Simulation summary

DFT (r2SCAN) run on O5 Pb2 Te1 (C2/c, #15) finished: spontaneous polarization Ps = 0.0 μC/cm²
r²SCAN+rVV10 run on Hg2 Mg1 S3 (Cmc2₁, #36) finished: spontaneous polarization Ps = 54.5 μC/cm², upper limit of the energy barrier to polarisation reversal = 93.9 meV/atom, potential-well depth of the polar phase (upper limit) = 93.9 meV/atom, upper bound on the theoretical polarization switching field = 20.4 MV/cm, total-energy difference E(nonpolar reference) − E(polar) = 93.9 meV/atom